{"compound": "Os(10-10)/monolayer ZrSe2", "method": "r²SCAN+rVV10", "unrelaxed work of adhesion [J m-2]": 1.38, "height of the monolayer above the substrate surface [Å]": 2.29, "contact work function [eV]": 5.24, "vacuum level (VL) shift due to the added sheet [eV]": -0.219}
{"compound": "Cu3Au(111)/monolayer SnS2", "method": "r²SCAN+rVV10", "remark": "the sheet didn't stay whole", "unrelaxed work of adhesion [J m-2]": 1.47, "height of the monolayer above the substrate surface [Å]": 2.06, "contact work function [eV]": 4.78, "vacuum level (VL) shift due to the added sheet [eV]": 0.353}
{"compound": "NbSe2/monolayer WSSe (S side down)", "method": "r²SCAN+rVV10", "unrelaxed work of adhesion [J m-2]": 0.303, "height of the monolayer above the substrate surface [Å]": 3.34, "contact work function [eV]": 5.75, "vacuum level (VL) shift due to the added sheet [eV]": -0.971}
{"compound": "RuO2(110)/monolayer Bi2Se3", "method": "r²SCAN+rVV10", "unrelaxed work of adhesion [J m-2]": 0.393, "height of the monolayer above the substrate surface [Å]": 2.192, "contact work function [eV]": 5.472, "vacuum level (VL) shift due to the added sheet [eV]": -0.110}
{"compound": "monolayer SnSe2 on Nb2CS2", "method": "r²SCAN+rVV10", "unrelaxed work of adhesion [J m-2]": 0.266, "height of the monolayer above the substrate surface [Å]": 3.33, "contact work function [eV]": 5.80, "vacuum level (VL) shift due to the added sheet [eV]": -0.123}
{"compound": "NiAl(110)/monolayer antimonene", "method": "r²SCAN+rVV10", "unrelaxed work of adhesion [J m-2]": 1.14, "height of the monolayer above the substrate surface [Å]": 2.42, "contact work function [eV]": 4.89, "vacuum level (VL) shift due to the added sheet [eV]": -0.665}
{"compound": "Os(0001)/monolayer antimonene", "method": "r²SCAN+rVV10", "unrelaxed work of adhesion [J m-2]": 1.80, "height of the monolayer above the substrate surface [Å]": 2.46, "contact work function [eV]": 5.48, "vacuum level (VL) shift due to the added sheet [eV]": -1.01}
{"compound": "Ru(0001)/monolayer antimonene", "method": "r²SCAN+rVV10", "unrelaxed work of adhesion [J m-2]": 1.90, "height of the monolayer above the substrate surface [Å]": 2.41, "contact work function [eV]": 5.12, "vacuum level (VL) shift due to the added sheet [eV]": -0.690}
{"compound": "TiN(100)/monolayer SnSe", "method": "r²SCAN+rVV10", "remark": "the sheet didn't stay whole", "unrelaxed work of adhesion [J m-2]": 1.016, "height of the monolayer above the substrate surface [Å]": 2.829, "contact work function [eV]": 2.827, "vacuum level (VL) shift due to the added sheet [eV]": 0.496}
{"compound": "Y(0001)/monolayer GeSe", "method": "r²SCAN+rVV10", "remark": "the sheet didn't stay whole", "unrelaxed work of adhesion [J m-2]": 5.73, "contact work function [eV]": 3.33, "vacuum level (VL) shift due to the added sheet [eV]": 0.792}
{"compound": "NiAl(110)/monolayer GaS", "method": "r²SCAN+rVV10", "unrelaxed work of adhesion [J m-2]": 0.269, "height of the monolayer above the substrate surface [Å]": 3.64, "contact work function [eV]": 4.86, "vacuum level (VL) shift due to the added sheet [eV]": -0.213}
{"compound": "Al(111)/monolayer PbI2", "method": "r²SCAN+rVV10", "unrelaxed work of adhesion [J m-2]": 0.242, "height of the monolayer above the substrate surface [Å]": 3.65, "contact work function [eV]": 4.17, "vacuum level (VL) shift due to the added sheet [eV]": -0.0987}